Calculated properties

Calculations on Cs2Sn2Br5Cl (space group Pmc21) with Hartree-Fock (remark: doubtful: the cell and its end members may not have kept one structure) yield an excess enthalpy over a mechanical mixture of Pnma CsSnBr3 and Pnma CsSnCl3 of 6.783 meV atom⁻¹.
Calculations on Li2LaBiSe4 (space group P2/m) with r²SCAN+rVV10 yield a conduction-band effective mass of 0.37 m_e.
With r2SCAN, we obtain for Y3Pd20P6(110) (space group Fm-3m) (outermost layer Pd, subsurface Pd2P2, 4 Pd and Y3Pd6P2) a Δz of surface Pd (positive away from the slab center) of -0.20 Å.
With r2SCAN, we obtain for Ba2Au(100) (space group I4/mcm) (15.7 Å film) an average nearest-neighbor distance of 3.271 Å, a height difference between the highest and lowest nuclei in the film of 15.28 Å and a minimum nearest-neighbour distance of 3.197 Å.
Calculations on Ca2La2Sb2N (space group I4/mmm) with r²SCAN+rVV10 yield a partial DOS of Ca 3d states at E_F per eV and Ca atom of 0.17, a partial DOS of La 5d states at E_F per eV and La atom of 1.20, a partial DOS of La 4f states at E_F per eV and La atom of 0.10, a partial DOS of Sb 5s states at E_F per eV and Sb atom of 0.002, a partial DOS of Sb 5p states at E_F per eV and Sb atom of 0.051 and a partial DOS of N 2p states at E_F per eV and N atom of 0.090.
Calculations on Cu2Ti3CrS8 (space group R-3m) with r2SCAN (remark: not the ground state; doubtful) yield a spin polarisation near the Fermi level of -24.43 %.
With r²SCAN+rVV10, we obtain for La4SnSeS2 (space group P2/m) a 46 component of the elastic stiffness tensor in Voigt notation of 23.3 GPa.
With r2SCAN, we obtain for Sr2MgNi16 (space group R3m) a DOS at the Fermi level of 0.98 per eV per atom.
Calculations on holes in Li4Sr3Si2N6 (space group C2/m) with r²SCAN + SOC yield an absolute Seebeck coefficient S(T = 600 K) at doping level N = 1e+18 cm⁻³ of 660 μV K⁻¹, an absolute Seebeck coefficient S(T = 600 K) at doping level N = 1e+19 cm⁻³ of 462 μV K⁻¹, an absolute Seebeck coefficient S(T = 600 K) at doping level N = 1e+20 cm⁻³ of 266 μV K⁻¹ and an absolute Seebeck coefficient S(T = 600 K) at doping level N = 1e+21 cm⁻³ of 94 μV K⁻¹.
Calculations on LaRhGe3 (space group I4mm) with r2SCAN yield an avg. Bader charge (La) of 1.57 e, an avg. Bader charge (Rh) of -0.91 e and an avg. Bader charge (Ge) of -0.22 e.
With r²SCAN+rVV10, we obtain for CuN4S4Cl2 (space group Pnma) a total magnetic moment per atom of 0.00 μB/atom.
Calculations on Ra2Mn(OH)6 (space group P21/c) with derived from displacements and Berry phases for the dielectric response (r²SCAN+U) yield a lowest polar transverse optical phonon frequency ω_TO of 58 cm⁻¹.
Calculations on Li2ThAs2 (space group P-3m1) with HSE06 yield a calculated band-gap energy of 1.48 eV.
Calculations on Na2TlPbCl6 (space group R3) with r²SCAN+rVV10 yield an electron DOS mass m_de of 7.0 m_e, a N_C (300 K) of 4.7e+20 cm⁻³, an energy of the next same-spin conduction band above the lowest conduction band of 3.50 eV, a m_h of 5.3 m_e, a hole DOS effective mass of 4.4 m_e and a N_v at 300 K of 2.3e+20 cm⁻³.
With r²SCAN+rVV10, we obtain for Pmmn Ag3Sn(100) on P63/mmc V2GaC(0001) a work per unit area to separate the interface into two free surfaces of 3.60 J/m², a shortest distance across the interface of 2.84 Å and a contact potential of -0.32 eV.
Calculations on Ir2HfGa (space group P4/mmm) with r2SCAN yield a reflectance (λ = 450 nm) of 47 %, a reflectance (λ = 550 nm) of 44 %, a reflectance (λ = 633 nm) of 46 % and a reflectance (λ = 650 nm) of 46 %.